First-principles data

r2SCAN+rVV10 gives VSnAs2 [P21/m] a cell volume of 1614 Å³ and a number of formula units Z of 20.

PET-OMAD-S (machine-learned potential) predicts that AlLiS$_{2}$ [R3m, rhombohedral] has a cell volume (hexagonal axes, Z = 3) of 233.0 Å³.

PBEsol predicts that IrNiPt$_{2}$Sc$_{2}$ [C2/m, monoclinic] has a cell volume (Z = 2) of 190.0 Å³.

PET-OMat-S (machine-learned potential) gives ordered CdTe$_{0.75}$S$_{0.25}$ [Pm-3m, cubic] a cell volume (8 atoms) of 216.2 Å³.

r2SCAN gives Tl2MgNiAl10F36 [P3m1] a cell volume of 700.0 Å³ and a number of formula units Z of 1.

PBE predicts that AlBa$_{2}$LiSi$_{2}$ [P-4m2, tetragonal] has a cell volume (6 atoms) of 156.7 Å³ and a volume per atom of 26.11 Å³.

LDA predicts that inverse perovskite CInTi$_{3}$ has a cell volume (5 atoms) of 72.11 Å³ and a volume per atom of 14.42 Å³.

WC predicts that rutile WO2 [P42/mnm] has a cell volume (Z = 2) of 66.09 Å³.

HISS gives ordered Nb$_{0.4}$Ta$_{0.6}$ [C2/m, monoclinic] a cell volume of 180.6 Å³ and a number of atoms in the cell of 10.

r2SCAN gives CuInS$_{3}$Sr [P2$_{1}$/m, monoclinic] a cell volume (Z = 2) of 261.1 Å³.

r2SCAN+rVV10 predicts that CsSbTe$_{4}$ [P2$_{1}$/c, monoclinic] has a cell volume of 947.8 Å³, a number of atoms in the cell of 24 and a volume per atom of 39.49 Å³.

HSE06 predicts that AlPtZr [P-62m, hexagonal] has a cell volume (Z = 3) of 158.9 Å³.

HSE06 predicts that GaPdRuTi [I-4m2, tetragonal] has a cell volume (8 atoms) of 113.8 Å³.

PET-OMat-S (machine-learned potential) predicts that AuCuI$_{2}$ [R3m, rhombohedral] has a cell volume (hexagonal axes, Z = 3) of 374.5 Å³.

MS2 predicts that AlGaN$_{2}$ [R3m, rhombohedral] has a cell volume (hexagonal axes) of 129.2 Å³, a number of formula units Z of 3 and a volume per atom of 10.77 Å³.

r2SCAN gives HfSF2 [P4/mmm] a cell volume (Z = 1) of 82.62 Å³ and a volume per atom of 20.66 Å³.